With r²SCAN, we obtain for Hf4ZrC4N (C2/m) a conventional cell volume (20 atoms) of 248.8 Å³.
Calculations on cubic ZrPtAgIn (F-43m, #216) with r²SCAN yield a volume of the unit cell (16 atoms) of 296.0 Å³ and a volume per atom of 18.50 Å³.
With PET-OMAD-S (machine-learned potential), we obtain for triclinic Ag2Al2S2TeSe (P1, #1) a conventional cell volume (8 atoms) of 188.5 Å³.
Calculations on tetragonal La2Rh3GaSi4 (P-4m2, #115) with r²SCAN yield a cell volume of 179.1 Å³ and a number of formula units Z of 1.